orthorhombic zinc beryllium sulfide ZnBe2S3 (Fdd2, orthorhombic)
functional: r²SCAN+U, scaled to measurement
r²SCAN+U emission energy Eem of Mn²⁺: 2.09 eV

hexagonal pentacalcium fluoride triphosphate (P6_3/m, hexagonal)
functional: r²SCAN+U, scaled to measurement
r²SCAN+U emission energy Eem of Mn²⁺: 2.31 eV

double perovskite TaAlCa2O6, ion: Mn2+, site: Ca
functional: r²SCAN+U, scaled to measurement
r²SCAN+U emission energy Eem of Mn²⁺: 2.03 eV